* La5Sn3 (space group No. 193): DFT-r2SCAN vibrational entropy at 50 K 79.2 J/(mol K), vibrational entropy at 100 K 185.6 J/(mol K), vibrational entropy at 200 K 313.6 J/(mol K), vibrational entropy at 298 K 391.2 J/(mol K), vibrational entropy at 600 K 529.6 J/(mol K), vibrational entropy at 1000 K 632.0 J/(mol K)
* Ga2S2Te (space group No. 109): DFT-PBEsol minimum optical phonon frequency ω_min at the Γ point (imaginary modes negative) 47.19 1/cm, coefficient of linear expansion at 300 K averaged over the three principal axes 9.318 ppm/K, Grüneisen parameter at 300 K 0.515, Cp(300 K) 114.55 J/(mol K), entropy (298.15 K) 171.20 J/(mol K)